r2SCAN run on Pd4Ge3Si in Pm finished: bulk modulus = 142 GPa